Calculated properties

DD-RSH-CAM predicts that an Ag monovacancy in monoclinic Al₂Ag₂TeS₃ (C2) (remark: further charges may be stable) has a transition level above valence band (0/-1) of 0.59 eV and a transition level below conduction band (0/-1) of 2.52 eV.
r2SCAN+rVV10 gives rhombohedral CrV₄ (10-11) (R-3m) (10.3 Å film) a density of states within about 0.2 eV of the Fermi level of 1.200 states/eV per atom.